Calculated properties

DFT-r2SCAN predicts that triclinic Sc$_{4}$Zr$_{3}$O$_{12}$ [No. 1] has a heat of formation of -3.78 eV per atom.

DFT-PBEsol predicts that monoclinic Al$_{2}$Ga$_{2}$NAs$_{3}$ [No. 8] has a heat of formation of -0.33 eV per atom.

r2SCAN+rVV10 predicts that triclinic C$_{12}$H$_{32}$Br$_{2}$NiO$_{4}$S$_{6}$ [No. 2] has a heat of formation of -0.35 eV per atom.

DFT-r2SCAN predicts that tetragonal MoAu$_{2}$Cu [No. 99] has a heat of formation of 0.14 eV per atom.

DFT-r2SCAN predicts that tetragonal LaRhGa$_{4}$Si$_{2}$ [No. 123] has a heat of formation of -0.54 eV per atom.

r2SCAN+rVV10 gives RbAuBr3 [C2/m] a heat of formation of -0.96 eV per atom.

DFT-HSE06 gives rhombohedral ScGa(BO$_{3}$)$_{2}$ [No. 148] a heat of formation of -2.70 eV per atom.

OFR2 gives tetragonal Zn$_{5}$InTe [No. 123] a heat of formation of 0.11 eV per atom.

DFT-HSE06 predicts that triclinic Be$_{3}$Zn$_{3}$Te$_{4}$Se$_{2}$ [No. 1] has a heat of formation of -0.62 eV per atom.

DFT-PBEsol predicts that monoclinic ordered Sc$_{0.25}$Ga$_{0.25}$Al$_{0.5}$N [No. 8] has a heat of formation of -1.28 eV per atom.

r2SCAN+rVV10 predicts that hexagonal CsTiAt$_{3}$ [No. 194] has a heat of formation of -1.06 eV per atom.

DFT-HSE06 predicts that monoclinic Ti$_{2}$Rh [No. 12] has a heat of formation of -0.61 eV per atom.